| Crystal | Symmetry | System | Method | Remark | Result |
|---|---|---|---|---|---|
| orthorhombic Mg$_4$In$_3$Sn | Pmma | - | r²SCAN | - | wavelength (dip in reflectance) 570 nm; reflectance (dip in reflectance) 78 % |
| tetragonal TmCuIn$_2$ | I4/mmm | - | r²SCAN | - | shear modulus 45 GPa; Young's modulus 113 GPa |
| trigonal LiSrBiCl$_6$ | P$\bar{3}$1c | - | r²SCAN+rVV10 | - | electrons per atom (filled shells, Bi 6s) 2.0; band centre from the valence band top (filled shells, Bi 6s) -8.66 eV; electrons per atom (filled shells, Bi 6p) 1.8; electrons per atom (filled shells, Cl 3p) 5.6; band centre from the valence band top (filled shells, Cl 3p) -1.46 eV |
| beta-Al$_2$TiO$_5$ | Cmcm | Tb incorporated on the Ti sublattice | r²SCAN with HSE06 band edges | further charges may be stable | zero phonon line (electron capture at charge 0) 3.31 eV; relaxation energy (electron capture at charge 0) 1.34 eV; mean phonon energy (electron capture at charge 0) 86 meV; lower bound on the Huang Rhys factor (electron capture at charge 0) 15.5; classical barrier to nonradiative capture (electron capture at charge 0) 0.73 eV; emission peak if radiative (electron capture at charge 0) 1.97 eV |
| HfPt2Cu | P4/mmm | - | GAM | - | energy of formation -0.60 eV per atom |
| orthorhombic RbAgMgSe$_2$ | Cmme | - | r²SCAN+rVV10 | - | elastic constant (C11) 45.3 GPa; elastic constant (C12) 9.9 GPa; elastic constant (C13) 16.3 GPa; elastic constant (C22) 43.4 GPa; elastic constant (C23) 17.1 GPa; elastic constant (C33) 35.2 GPa |
| D022 TiAl3 | I4/mmm | (101) surface, ending in half a plane of Al over Al and Ti | r²SCAN | - | tensile surface stress averaged over directions 1.6 N/m |
| monoclinic NaLaI$_4$ | P2/m | - | r²SCAN+rVV10 | - | energy above hull 57 meV/atom; cohesive energy 3.48 eV/atom; density 4.42 g/cm³; formation energy with spin-orbit coupling -1.600 eV/atom |
| trigonal PdWS$_2$Se$_2$ | P$\bar{3}$m1 | - | r²SCAN+rVV10 | - | density of states within about 0.2 eV of the Fermi level 0.278 states/eV per atom |
| tetragonal Mn$_{15}$Co$_4$Ga | P4/mmm | - | r²SCAN | - | field gradient Vzz (Ga) 2.12 ×10²¹ V/m²; field gradient's asymmetry (Ga) 0.00; quadrupole coupling size (Ga) 8.79 MHz; highest NQR line (Ga) 4.39 MHz |
| full-Heusler Ba$_2$AuSb | - | - | r²SCAN+rVV10 | - | rms displacement along one axis at 298 K (Ba) 0.122 Å; rms displacement along one axis at 298 K (Au) 0.179 Å; rms displacement along one axis at 298 K (Sb) 0.113 Å |
| monoclinic Sr$_6$TeSe$_5$ | C2/m | - | r²SCAN and r²SCAN+rVV10 | - | highest polar longitudinal frequency 201 cm-1 |
| orthorhombic Cr$_4$Pd | Fmmm | - | GGA-PBEsol | - | calculated band gap 0.00 eV |
| orthorhombic ZnBeS$_2$ | Pmc2$_1$ | valence-band holes | HSE06+SOC | - | Seebeck coefficient at 900 K (doping 1e+18 per cm³) 660 μV/K; Seebeck coefficient at 900 K (doping 1e+19 per cm³) 462 μV/K; Seebeck coefficient at 900 K (doping 1e+20 per cm³) 274 μV/K; Seebeck coefficient at 900 K (doping 1e+21 per cm³) 134 μV/K |
| half-Heusler MgAuSn | F-43m | (100) surface, ending in MgSn over Au | r²SCAN | - | work function 4.04 eV |
| Zn2MnPd2O8 | C2/m | - | r²SCAN+SOC | - | magnetic anisotropy constant 0.053 MJ/m³; magnetic anisotropy energy 0.047 meV per magnetic atom |